First-principles data

[DD-RSH-CAM] monoclinic Bi₂Si₂O₇ [#12], P_Si defect (remark: further charges may be stable): ε(1+/0) − Ev = 3.87 eV, donor ionization energy (1+/0) = 0.65 eV
[MACE-MPA-0 (machine-learned potential)] monoclinic Al₆P₃SbAs₂ [#8], using the Ga₆P₃SbAs₂ cell parameters: lowest ω_opt(Γ) (< 0 if imaginary) = 67.51 cm^-1